First-principles data

formula	space group	case	method	remark	result
Ruddlesden-Popper Sr3Mo2O7	I4/mmm	-	DFT-r2SCAN	-	volume 13.6 Å³/atom
Ti₂IrPdCu₂Al₂	#115	-	DFT-r2SCAN	-	states at Fermi level with spin-orbit coupling 0.55 per eV per atom
CaCoSi₂	#63	double counting: fixed, bands: pbesol, kelvin: 600	PBEsol+DMFT at 600 K with a fixed double counting, paramagnetic	-	paramagnet's gap by DMFT 0.0 eV; mass enhancement by DMFT 1.17; electronic heat capacity coefficient γ by DMFT, per formula unit 6.2 mJ/(mol K²); paramagnet's largest lasting local moment along one axis by DMFT 0.12 μB; largest instantaneous local moment along one axis by DMFT 1.32 μB
Y₃Cu₂Ga	#63	-	r2SCAN+rVV10	-	volume 22.0 Å³/atom
C₇H₆AgN₅	#14	-	r2SCAN+rVV10	-	theoretical least direct gap 3.10 eV
NaBaBiHfO₆	#216	-	DFT-r2SCAN	-	theoretical least direct gap 2.08 eV; theoretical band gap with spin-orbit coupling 2.09 eV
Bi₁₄Mo₅O₃₆(100) slab	#5	top layer O, then Bi, from the bulk band edges	DFT-HSE06	-	surface electron affinity 3.25 eV
HfAu₆In	#12	-	DFT-r2SCAN	-	width of hyperbolic range 0.00 eV; mean interband ε2 from 800 to 2500 nm 47
KCaBr₂Cl	#63	-	r2SCAN+rVV10 shifted to the HSE06 gap	-	refractive index at 589 nm (along a) 1.75; refractive index at 589 nm (along b) 1.74; refractive index at 589 nm (along c) 1.72
Ti₃O	#65	-	DFT-r2SCAN	-	electrons per atom (filled shells, Ti 3d) 2.9; band centre from the Fermi level (filled shells, Ti 3d) -1.58 eV; electrons per atom (filled shells, O 2p) 4.9; band centre from the Fermi level (filled shells, O 2p) -7.48 eV
SrIr2Ge2	I4/mmm	(001) surface, ending in half a plane of Sr over Ge	DFT-r2SCAN	-	tensile surface stress averaged over directions 1.1 N/m
CuAu-ordered InGaSb2	P-4m2	-	DFT-r2SCAN	-	elongation of the equilibrium shape 1.02; flatness of the equilibrium shape 1; share of the equilibrium shape on its main form of face 62 %; mean surface energy of the equilibrium shape 0.49 J/m²; formation energy of a 5 nm particle -0.099 eV per atom; sphericity of the equilibrium shape 0.93
SbP	Cmc21	-	r2SCAN+D4	-	energy of formation 0.09 eV/atom
C2/m Ta₂Te₃ (20-1)/Fm-3m nickel (110) stack	-	-	r2SCAN+rVV10	-	work of separation 1.50 J/m²; shortest distance across 2.45 Å; contact potential 0.45 eV
GeAs₂O₄	#14	germanium vacancy	r2SCAN with HSE06 band edges	further charges may be stable	transition level above valence band (-1/-2) 1.67 eV; transition level below conduction band (-1/-2) 2.31 eV
SrLaCuTeS₂	#63	-	r2SCAN+rVV10	-	quadrupole coupling size (La) 37.0 MHz; highest NQR line (La) 7.72 MHz; field gradient Vzz (Cu) 2.10 ×10²¹ V/m²; field gradient's asymmetry (Cu) 0.71; quadrupole coupling size (Cu) 11.2 MHz; highest NQR line (Cu) 6.05 MHz